First-principles data

Task: estimate the DFT (r2SCAN) result for the (101) face of SmCo2In [Pmma, no. 51] (Sm termination above Co).
Answer: work function φ 2.94 eV

Task: estimate the HSEsol result for TeI4 [I41/amd] (+2.4% biaxial strain in the (001) plane, other dimensions held) (remark: doubtful: the step to a band edge, which was taken from another method's bands, may not hold here).
Answer: theoretical direct band gap 2.607 eV

Q: What does hybrid DFT (HSE06) give for KCa4(BO3)3 [Ama2, no. 40]?
A: The electronic part of the relative permittivity (εel) is 2.89, the n is 1.70, the Δn is 0.037, the reflectance in the transparent region below the gap is 0.067 and the electronic polarizability αe is 18.2 Å³ per formula unit.

Task: estimate the DFT (r2SCAN) result for GaAlO3 [Pna2_1, no. 33].
Answer: lattice vibrational free energy at 50 K 82 meV/atom, lattice vibrational free energy at 100 K 81 meV/atom, lattice vibrational free energy at 200 K 76 meV/atom, lattice vibrational free energy at 298 K 64 meV/atom, lattice vibrational free energy at 600 K -5 meV/atom and lattice vibrational free energy at 1000 K -149 meV/atom

Q: What does hybrid DFT (HSE06) give for LiLuNiSn [F-43m, no. 216] (+1% equibiaxial strain in (001))?
A: The crystallographic density Dx is 8.827 g/cc, the average nearest-neighbor distance ⟨dNN⟩ is 2.800 Å, the minimum first-shell distance around Sn is 2.800 Å, the largest Sn–ligand distance in the first coordination shell is 2.800 Å and the out-of-plane strain ε⊥ for the (001) orientation is -0.666 %.

Q: What does hybrid DFT (HSE06) give for Rb2Pd3Se4 [Fmmm, no. 69]?
A: The volume per atom is 28.1 Å³/atom.

Task: estimate the r2SCAN+rVV10 result for CuAsBrCl6 [P1].
Answer: electron effective mass along [110] 3.4 m0 and conduction-band effective mass at 17° from [1−11] 25 m0

Task: estimate the hybrid DFT (HSE06) result for the (110) face of BaGeAs2 [I-42d, no. 122] (slab thickness = 15.8 Å).
Answer: surface energy σ 0.40 J/m²